## Ge
DFT-PBEsol results
unit cell volume (8 atoms): 182.5 Å³

## Ru₄CoCu₃Al₈ (space group Amm2, orthorhombic)
DFT-PBEsol results
unit cell volume (Z = 2): 412.1 Å³
volume per atom: 12.88 Å³

## InAgO (space group P4̄2m, tetragonal)
DFT-PBEsol results
unit cell volume (Z = 4): 236.1 Å³

## C18H12ClN5 (space group P-1)
r2SCAN+rVV10 results
unit cell volume: 743.8 Å³
number of formula units Z: 2